First-principles data

| crystal | space group | method | remark | result |
|---|---|---|---|---|
| MgHfN2 | I41/amd | DFT (r2SCAN) | - | unit-cell volume (16 atoms) 178.5 Å³ |
| Sc-Ni-Pb compound Sc₃Ni₆Pb₅ | Immm | DFT (r2SCAN) | - | cell volume V (Z = 2) 505.7 Å³; volume per atom 18.06 Å³ |
| LiSnTeI | P4/mmm | r2SCAN+rVV10 | - | volume of the conventional unit cell (20 atoms) 599.4 Å³ |
| KMnO4 | Pnma | DFT (r2SCAN) | - | cell volume V (24 atoms) 375.8 Å³ |
| nickel palladium fluoride (NiPdF₄) | P2₁/c | DFT (r2SCAN) | - | volume of the unit cell (Z = 2) 148.4 Å³ |
| magnesium aluminum tantalum oxide (Mg₂AlTaO₆) | R3 | DFT (r2SCAN) | - | unit-cell volume (hexagonal axes) 306.0 Å³; number of atoms in the cell 30 |
| Sc-Ti-Ni-Pd compound ScTiNi₂Pd₄ | P-4m2 | DFT-PBEsol | - | volume of the unit cell 111.0 Å³; number of formula units Z 1; volume per atom 13.87 Å³ |
| AgCu2AsTe4 | I-42m | HISS | - | conventional cell volume (16 atoms) 446.8 Å³ |
| Mg-Ag-Zn compound MgAg₆Zn | P4/mmm | DFT (r2SCAN) | - | unit cell volume 135.7 Å³; number of atoms in the cell 8 |
| tin silicide (Sn₃Si₅) | P3m1 | DFT-PBEsol | - | unit cell volume (8 atoms) 200.3 Å³ |
| indium iridium sulfide (InIrS) | Pmn2₁ | DFT (r2SCAN) | - | unit-cell volume (Z = 2) 110.9 Å³ |
| Pb₄Cu₂SeTe₅ | P3m1 | PET-OMat-S (machine-learned potential) | - | cell volume 347.4 Å³; number of atoms in the cell 12 |
| SrSn3S4 | Pm | r2SCAN+rVV10 | - | volume of the unit cell (8 atoms) 199.1 Å³ |
| FeN | Fm-3m | WC | not the ground state | unit cell volume 63.41 Å³; number of atoms in the cell 8 |
| CdHgTe2 | Pmm2 | hybrid DFT (HSE06) | - | conventional cell volume 424.0 Å³; number of formula units Z 3 |
| sodium aluminum sulfide (NaAlS₂) | I-42d | r2SCAN+rVV10 | - | unit cell volume (Z = 4) 353.4 Å³ |
| Bi2O2ClBr | P4mm | hybrid DFT (HSE06) | doubtful: it relaxed to a cell whose proportions differ from the given one's by over 8% | unit cell volume 127.9 Å³; number of formula units Z 1 |
| tungsten rhenium sulfide (WReS₄) | P-6m2 | rev-vdW-DF2 | - | conventional cell volume (Z = 1) 107.0 Å³; volume per atom 17.83 Å³ |
| HfTiAl4 | F-43m | MS-B86bl | - | cell volume V 401.7 Å³; number of atoms in the cell 24 |
| AgGaOS | P3m1 | DFT-PBEsol | - | unit cell volume 65.05 Å³; number of formula units Z 1 |
| calcium palladium arsenide (CaPdAs) | Pnma | r2SCAN+rVV10 | - | volume of the unit cell (12 atoms) 233.2 Å³ |
| La5Al12 | Pmmm | DFT (r2SCAN) | - | volume of the conventional unit cell (Z = 2) 823.8 Å³ |
| alpha-NiS | P6₃/mmc | DFT (LDA) | - | conventional cell volume (4 atoms) 49.98 Å³; volume per atom 12.49 Å³ |
| WC | I41md | DFT (r2SCAN) | - | unit cell volume (Z = 4) 83.28 Å³; volume per atom 10.41 Å³ |
| scandium hafnium carbide (Sc₂HfC₂) | P-3m1 | r2SCAN+D4 | - | unit cell volume 77.70 Å³; number of atoms in the cell 5 |
| Cs₂Ge₂Cl₃Br₃ | Cm | DFT-PBE | - | conventional cell volume 716.7 Å³; number of formula units Z 2 |
| Hf-Zr-Fe compound HfZr₃Fe₈ | R3m | DFT (r2SCAN) | - | unit cell volume (hexagonal axes) 532.8 Å³; number of atoms in the cell 36 |
| Cu3SbS4 | Pmn21 | r2SCAN+rVV10 | - | unit cell volume (16 atoms) 305.4 Å³ |
| titanium niobium telluride (Ti₂NbTe₄) | C2/m | PET-OMat-S (machine-learned potential) | - | unit-cell volume (Z = 2) 342.0 Å³ |
| TlIrTeBr₂ | C2/m | r2SCAN+rVV10 | - | volume of the conventional unit cell (20 atoms) 549.8 Å³ |
| Co-Ni-Al compound CoNiAl₆ | R3m | EAM (force field) | - | volume of the conventional unit cell (hexagonal axes, 24 atoms) 367.7 Å³ |
| thallium copper oxide (TlCu₃O₂) | P-3m1 | DFT (r2SCAN) | doubtful: it relaxed to a cell whose proportions differ from the given one's by over 8% | cell volume (6 atoms) 95.48 Å³ |